Na on In's site in zinc-blende InP in F-43m was studied in r2SCAN+rVV10, against HSE06's band edges, where its defect luminescence band maximum equals 0.38 eV and its classical capture barrier height in the configuration coordinate diagram equals 0.12 eV.